PET-OMat-S (machine-learned potential) predicts that Co$_5$Pt$_6$Cu in Cmmm has a bulk modulus of 175 GPa. rSCAN predicts that HfMn$_2$Sb$_2$ in I4/mmm has a net magnetic moment of 1.42 μB per atom. DFT (r2SCAN) gives Sr$_8$Au$_2$P in P$\bar{1}$ an electrons per atom (filled shells, Au 5d) of 9.9, a band centre from the Fermi level (filled shells, Au 5d) of -4.66 eV, an electrons per atom (filled shells, P 3p) of 5.1 and a band centre from the Fermi level (filled shells, P 3p) of -2.36 eV. DFT (r2SCAN) gives Ti9PbSi2C6 in P63/mmc a bulk modulus of 180 GPa. DFT (r2SCAN) gives Ba$_2$Zn$_4$Al$_3$Sn in P$\bar{4}$m2 a colour CIELAB (L*) of 79, a colour CIELAB (a*) of 4, a colour CIELAB (b*) of -3 and a colour CIELAB (C*) of 5. r2SCAN + SOC predicts that CuScZrS$_4$ in Imma has a r2SCAN gap with the coupling of 0.08 eV. hybrid DFT (HSE06) predicts that C on Si's site next to interstitial C in diamond cubic Si in Fd-3m (remark: at or just beyond a band edge in HSE06) has a transition level above valence band (+1/0) of -0.06 eV and a transition level below conduction band (+1/0) of 1.21 eV. DFT (r2SCAN) predicts that FeScGaAlN$_4$ in Cm has a volume of 11.1 Å³ per atom. DFT (r2SCAN) gives LuNi$_5$ in P6/mmm a colour CIELAB (L*) of 81, a colour CIELAB (a*) of 2, a colour CIELAB (b*) of 0.00 and a colour CIELAB (C*) of 2. DFT (r2SCAN) predicts that CaNiZnSi$_2$ in I$\bar{4}$m2 (remark: without LO-TO splitting) has a highest zone-center phonon frequency of 405 cm⁻¹. DFT (r2SCAN) gives LiY2AlO in P4/mmm an interband ε2 (3 eV) of 9.9 and an interband ε2 (5 eV) of 5.3. PBEsol+SOC gives MnFe$_5$PtCo in Amm2 a net magnetic moment of 2.23 μB per atom. DFT (r2SCAN) gives Ba$_4$Sr$_5$Ir in I4/mmm (remark: metallic, and in good metals electrons carry most of the heat) a bulk over shear modulus of 1.56, a longitudinal sound speed of 2.39 km/s, a transverse sound speed of 1.41 km/s, a mean sound speed of 1.56 km/s, a Debye temperature of 123 K and a minimum lattice thermal conductivity of 0.20 W/(m K). DFT (r2SCAN) predicts that Zr$_2$IrPt in Amm2 has a shear modulus of 46.4 GPa, a Young's modulus of 128 GPa, a Poisson ratio of 0.38, a density of 12.6 g/cm³, a hydrostatic bulk modulus of 173 GPa and a universal anisotropy index of 1.9. r2SCAN+U predicts that NiInTeO$_6$ in P4$_2$nm has a vibrational free energy (50 K) of 70 meV/atom, a vibrational free energy (100 K) of 68 meV/atom, a vibrational free energy (200 K) of 60 meV/atom, a vibrational free energy (298 K) of 45 meV/atom, a vibrational free energy (600 K) of -37 meV/atom and a vibrational free energy (1000 K) of -201 meV/atom. r2SCAN + SOC gives holes in K2Cd(SeO3)2 in R-3m (remark: The holes are so heavy that they may hop rather than move in bands, which the calculation assumes) a highest power factor over relaxation time (300 K) of 11 ×10¹⁰ W/(m K² s), a highest power factor over relaxation time (600 K) of 11 ×10¹⁰ W/(m K² s) and a highest power factor over relaxation time (900 K) of 11 ×10¹⁰ W/(m K² s).